Computed values

## Cs2WI2Cl4 (space group I4/mmm)
r2SCAN+U+rVV10 results
m_h* (ab plane): 2.4 m0
m_h* (∥ c): 4.3 m0

## ordered AgGa0.5Al0.5Te2 (space group I-4), mobile holes (h⁺)
HSE06 with spin–orbit coupling results
thermopower at 900 K for a doping level of 1e+18 cm⁻³: 614 μV K⁻¹
thermopower at 900 K for a doping level of 1e+19 cm⁻³: 417 μV K⁻¹
thermopower at 900 K for a doping level of 1e+20 cm⁻³: 235 μV K⁻¹
thermopower at 900 K for a doping level of 1e+21 cm⁻³: 93 μV K⁻¹

## Hf3MnNi12 (space group P4/mmm)
DFT-r2SCAN results
formation energy: -0.39 eV/atom

## Np3PN6 (space group Cmc2_1)
r2SCAN shifted to the HSE06 gap results
refractive index at 589 nm for light polarized along a: 2.66
refractive index n_b at 589 nm: 3.01
n (E ∥ c, λ = 589 nm): 3.38

## Ba6PtS5 (space group C2/m), evaluated at temperature T = 600 K
r2SCAN+rVV10 results
median phonon mean free path for heat conduction: 36 nm
median v_g of heat-carrying phonons: 1.8 km s⁻¹
thermal-conductivity-weighted median phonon lifetime: 17 ps

## ScGaN2 (space group P3m1), Sn substituting for Ga, 1 in 9
DFT-PBEsol results
calculated largest energy gap near the Fermi level: 1.734 eV
calculated ε(lowest unoccupied) − ε(highest occupied): 0.000 eV

## NpPuO6Br2 (space group C2/m)
r2SCAN+U results
bare plasma frequency ω_pl: 2.52 eV
Fermi velocity v_F (rms): 3.72 ×10⁵ m/s
ρλ: 71.8 ×10⁻¹⁶ Ω m²
smallest intraband plasma frequency: 0.07 eV
max. plasma freq.: 4.36 eV
ρ_0λ along the best axis: 24.1 ×10⁻¹⁶ Ω m²

## PtSe2/MoTeSe heterobilayer
r2SCAN+rVV10 with HSE06 band edges results
remark: this method failed a lab check: barrier for holes
valence band offset of MoTeSe with respect to PtSe2: 0.0718 eV

## In5AlP5Sb (space group Pmm2), +1% uniaxial strain along [100]
DFT-r2SCAN results
average volume per atom: 26.2 A^3/atom

## CdZn4Se5 (space group R3m)
DFT-r2SCAN results
bulk modulus B_0: 61 GPa

## Cu4Au3In (space group Pmma)
DFT-r2SCAN results
closest Cu–Au contact distance: 2.65 Å
closest Cu–In contact distance: 2.74 Å

## La2ZrFe9 (space group R-3m)
r2SCAN with spin–orbit coupling results
m_L(La) with spins along the c direction: -0.015 Bohr magnetons

## CaHf3S6 (space group C2/m), start: r²SCAN
G₀W₀@r2SCAN results
inelastic lifetime τ of 2 eV electrons in the G0W0 approximation: 1.8 fs
electron λ_inel (2 eV, G₀W₀): 1.0 nm
electron λ_inel (5 eV, G₀W₀): 0.5 nm

## Sc6RuGe2 (space group P-62m), (10-10) face, film 18.7 angstroms in thickness
DFT-r2SCAN results
workfunction: 2.98 eV

## GaAsS4 (space group I-4)
HISS+SOC results
calculated minimum direct band gap: 3.976 eV
Hill-averaged shear modulus G_H: 15.96 GPa
Young's modulus (Voigt–Reuss–Hill average): 38.85 GPa
elastic modulus C11: 42.16 GPa
elastic modulus C12: 0.08 GPa
elastic modulus C13: 23.42 GPa

## ZrNi9Al2 (space group P4/mmm)
DFT-r2SCAN results
d ln M/d ln V: 1.29
bulk modulus B: 196 GPa